| crystal | space group | case | functional | remark | result |
|---|---|---|---|---|---|
| PbZnSeTe | P2/m | - | r2SCAN | - | calculated band gap 0.00 eV |
| Zn3Al2SeS5 | R3 | - | r2SCAN | signs depend on the cell's orientation | electronic term of the EO tensor element r51 0.58 pm/V; electronic term of the EO tensor element r13 0.59 pm/V; electronic term of the EO tensor element r11 0.32 pm/V; electronic term of the EO tensor element r33 -0.45 pm/V; electronic term of the EO tensor element r41 0.00 pm/V; electronic term of the EO tensor element r22 0.01 pm/V |
| LiNbFeGe | F-43m | - | r2SCAN | - | electron effective mass 0.41 m₀ |
| GaSF | Pnnm, No. 58 | - | r2SCAN+rVV10 shifted to the HSE06 gap | - | refractive index along the a axis at 589 nm 2.09; refractive index at 589 nm for light polarized along b 1.98; nc(589 nm) 2.22 |
| Hf2GaBi3 | P-4m2, No. 115 | neutral vacancy on the bismuth sublattice (5-fold site), 24-atom cell, μi = μi(pure element) | HSE06 | doubtful: it includes the strain energy of another functional's geometry | formation enthalpy 2.50 eV |
| BaMnRhO6 | P312, No. 149 | at 600 kelvin | r2SCAN | - | median free path of the heat carriers 6.1 nm; v_median of heat-carrying phonons 2.5 km/s; κ-weighted median phonon relaxation time 2.8 ps |
| Mn3Fe2Ni2 | Imm2 | at 5 GPa | MACE-MPA-0 (machine-learned potential) | - | average volume per atom 10.9 Å³/atom |
| CaCuAsF | P4/nmm, No. 129 | uniaxially strained by -1% along [100] | PBEsol | - | average volume per atom 15.9 Å³/atom |
| RhPSe | P2_13, No. 198 | at 300 kelvin | r2SCAN | - | median free path of the heat carriers 150 nm; v_median of heat-carrying phonons 3.4 km/s; κ-weighted median phonon relaxation time 38 ps |
| Ca4Sb3 | Pbam, No. 55 | - | r2SCAN+rVV10 shifted to the HSE06 gap | - | calculated blueshift of the absorption onset from the bandgap 0.81 eV; direct absorption onset at α = 10 μm⁻¹ 1.99 eV; α_dir(589 nm) 18 per μm; ideal PCE at 0.5 μm absorber thickness (direct transitions only) 12.5 % |
| TaWMo2Si8 | Pmmm | - | PET-OMat-S (machine-learned potential) | - | average volume per atom 13.9 Å³/atom |
| Mg8In2Sn | C2/m, No. 12 | - | r2SCAN | metallic, and in good metals electrons carry most of the heat | ratio of bulk to shear moduli (K/G) 2.25; compressional wave velocity 4.44 km/s; transverse speed of sound 2.35 km/s; average speed of sound 2.62 km/s; Debye temperature (ΘD) 276 K; minimal lattice thermal conductivity (k_min) 0.64 W/(m K) |
| orthoferrite YbFeO3 | Pnma | - | HSE06, corrected for spin-orbit coupling | - | E_f -2.60 eV per atom |
| YNi3ZnAl | P2/m, No. 10 | - | r2SCAN | - | 44 component of the elastic stiffness tensor in Voigt notation 63.8 GPa; 55 component of the elastic stiffness tensor in Voigt notation 61.7 GPa; 66 component of the elastic stiffness tensor in Voigt notation 68.2 GPa; 15 component of the elastic stiffness tensor in Voigt notation 7.6 GPa; 25 component of the elastic stiffness tensor in Voigt notation -13.0 GPa; 35 component of the elastic stiffness tensor in Voigt notation -0.4 GPa |
| chalcopyrite LiInTe2 | I-42d, No. 122 | - | strained cells' stresses (r2SCAN) | - | P-wave modulus M as provided to AMSET 42 GPa |
| Ba2MnNpS6 | C2/m, No. 12 | - | r2SCAN shifted to the HSE06 gap | - | calculated blueshift of the absorption onset from the bandgap 0.15 eV; direct absorption onset at α = 10 μm⁻¹ 0.76 eV; α_dir(589 nm) 32 per μm; ideal PCE at 0.5 μm absorber thickness (direct transitions only) 5.3 % |